First-principles data

Crystal, Functional, Remark, Result
"GeO2 containing 10^16 Ga atoms/cm³, grown at 1300 °C and anion richness 1 (0 = anion-poor, 1 = anion-rich)", VASP (PBEsol with hybrid band edges), -, acceptor energy level 0.178 eV
"Cu2O doped to 10^17.41 cm⁻³ with lithium, grown at 1100 °C in 10^0 bar of hydrogen with the anion chemical potential a fraction 1 of the way from the anion-poor to the anion-rich limit, and subsequently annealed at 490 °C", VASP (PBEsol with hybrid band edges), "hydrogen from H2 or its compound with the anion, whichever gives it the lower chemical potential", acceptor energy level 0.145 eV
"4H-SiC, doped with 10^17 cm⁻³ Mg, grown at 1950 °C with anion share 1", our DFT code (r2SCAN), -, acceptor energy level 0.268 eV; supersaturation expressed as a chemical potential difference -0.190 eV